Calculated properties

We ran r2SCAN+rVV10 with HSE06 band edges on Sb on the Al site in cubic aluminum antimonide (in the growth regime where the defect forms most readily) and found that its defect formation energy E^f for a mid-gap Fermi level is 1.50 eV.

We ran r2SCAN with HSE06 band edges on a Mg-for-Na substitution in cubic sodium sulphide (in the growth regime where the defect forms most readily) and found that its defect formation energy E^f for a mid-gap Fermi level is -0.71 eV.

We ran r2SCAN+rVV10 with HSE06 band edges on a F-for-Se substitution in tetradymite-type Bi2SeTe2 (R-3m, No. 166) (in the growth regime where the defect forms most readily) (remark: further charges may be stable) and found that its defect formation energy E^f for a mid-gap Fermi level is 0.78 eV.

When a Cu vacancy defect in stannite copper zinc silicon sulfide (in the growth regime where the defect forms most readily) is calculated with r2SCAN with HSE06 band edges, the defect formation energy E^f for a mid-gap Fermi level is -0.20 eV.

When an As-for-Te substitution in BiGeTe3 (P-31m, No. 162) (in the growth regime where the defect forms most readily) is calculated with r2SCAN+rVV10 with HSE06 band edges, the defect formation energy E^f for a mid-gap Fermi level is 0.45 eV.

We ran r2SCAN+rVV10 with HSE06 band edges on interstitial O in vanadium(V) oxide (V2O5) (Pnma, No. 62) (chemical potentials set by the host's decomposition products) and found that its defect formation energy E^f for a mid-gap Fermi level is 0.98 eV.

When a Si-for-P substitution in In2P2Sr (P63/mmc, No. 194) (in the growth regime where the defect forms most readily) is calculated with r2SCAN+rVV10 with HSE06 band edges, the defect formation energy E^f for a mid-gap Fermi level is 0.38 eV.

When H in an interstitial position in N2O2Pt (R-3m, No. 166) (chemical potentials set by the host's decomposition products) is calculated with r2SCAN+rVV10 with HSE06 band edges, the defect formation energy E^f for a mid-gap Fermi level is 0.98 eV.

When a F-for-O substitution in In4O12Sn3 (P1, No. 1) (1a (0.08, 0.59, 0.91), allowed μ_i giving the lowest defect ΔH_f) is calculated with r2SCAN with HSE06 band edges (remark: further charges may be stable; Its formation energy is below zero at every Fermi level, so either the crystal takes up this defect in bulk, or a competing phase that would limit it isn't listed), the defect formation energy E^f for a mid-gap Fermi level is -1.63 eV.

We ran r2SCAN with HSE06 band edges on interstitial H in AgCuHgSiSe4 (I-4) (in the growth that favours it most) and found that its defect formation energy E^f for a mid-gap Fermi level is 1.21 eV.

When a N-for-O substitution in cubic perovskite strontium metasilicate (in the growth regime where the defect forms most readily) is calculated with r2SCAN with HSE06 band edges, the defect formation energy E^f for a mid-gap Fermi level is 2.24 eV.

When Ba on the Mg site in BaBi2Mg2 (P-3m1, No. 164) (in the growth regime where the defect forms most readily) is calculated with r2SCAN+rVV10 with HSE06 band edges, the defect formation energy E^f for a mid-gap Fermi level is 1.50 eV.

We ran r2SCAN+rVV10 with HSE06 band edges on a Ba-for-K substitution in ordered KMgAs0.5P0.5 (P4mm, No. 99) (1b (0.5 0.5 0.28), allowed μ_i giving the lowest defect E_form) and found that its defect formation energy E^f for a mid-gap Fermi level is -0.02 eV.

We ran r2SCAN+rVV10 with HSE06 band edges on a F-for-Se substitution in ordered ZnTe0.5Se0.5 (Cm, No. 8) (2a (0.18, 0, 0.05), allowed μ_i giving the lowest defect ΔH_f) and found that its defect formation energy E^f for a mid-gap Fermi level is 1.48 eV.

When a Te-for-Sb substitution in half-Heusler PdSbSc (F-43m, No. 216) (in the growth regime where the defect forms most readily) is calculated with r2SCAN with HSE06 band edges (remark: further charges may be stable), the defect formation energy E^f for a mid-gap Fermi level is 0.61 eV.

When N on S's site in Cu2ZnSiTe2S2 (C2) (in the growth that favours it most) is calculated with r2SCAN with HSE06 band edges, the defect formation energy E^f for a mid-gap Fermi level is 2.37 eV.

When Zn on the Ga site in AgGaSe4Zn2 (I-42m, No. 121) (in the growth regime where the defect forms most readily) is calculated with r2SCAN with HSE06 band edges (remark: further charges may be stable), the defect formation energy E^f for a mid-gap Fermi level is 0.23 eV.

We ran r2SCAN with HSE06 band edges on a La-for-Sr substitution in P10Si7Sr (P1, No. 1) (in the growth regime where the defect forms most readily) and found that its defect formation energy E^f for a mid-gap Fermi level is 0.23 eV.

When a Te vacancy defect in Cu2HfTe3 (C2/m, No. 12) (4i site, fractional coordinates 0.42, 0, 0.64, growth regime where this defect forms most readily) is calculated with r2SCAN with HSE06 band edges, the defect formation energy E^f for a mid-gap Fermi level is 2.81 eV.

When a Mg-for-Na substitution in Na2PtSe2 (Cmc21, No. 36) (4a (0, 0.06, 0), allowed μ_i giving the lowest defect ΔH_f) is calculated with r2SCAN with HSE06 band edges, the defect formation energy E^f for a mid-gap Fermi level is 0.89 eV.

When a Li-for-Sr substitution in strontium bismuth niobate (SrBi2Nb2O9) (Cmc21, No. 36) (in the growth regime where the defect forms most readily) is calculated with r2SCAN with HSE06 band edges (remark: further charges may be stable), the defect formation energy E^f for a mid-gap Fermi level is 0.81 eV.

When a Se vacancy defect in 3R-tungsten diselenide (3a (0, 0, 0.25), allowed μ_i giving the lowest defect ΔH_f) is calculated with r2SCAN+rVV10 with HSE06 band edges, the defect formation energy E^f for a mid-gap Fermi level is 2.13 eV.

We ran r2SCAN+rVV10 with HSE06 band edges on interstitial Se in diindium triselenide (In2Se3) (Imm2, No. 44) (in the growth regime where the defect forms most readily) (remark: further charges may be stable) and found that its defect formation energy E^f for a mid-gap Fermi level is 0.90 eV.

When a F-for-O substitution in O6SnTi2 (P-31m, No. 162) (in the growth regime where the defect forms most readily) is calculated with r2SCAN with HSE06 band edges (remark: further charges may be stable), the defect formation energy E^f for a mid-gap Fermi level is -1.12 eV.